First-principles data

- Cd2 Hg2 Se5 Zn1 (space group Cm, #8): GGA-PBEsol theoretical Eg 0.0 eV
- Co2 N2 U1 (space group I41/amd, #141): r²SCAN theoretical Eg 0.0 eV
- Be1 H4 Na2 (space group Pnma, #62): HSE06 theoretical Eg 5.6 eV
- Cd4 Cu2 O14 Sr9 (space group C2/m, #12): HSE06 theoretical Eg 2.9 eV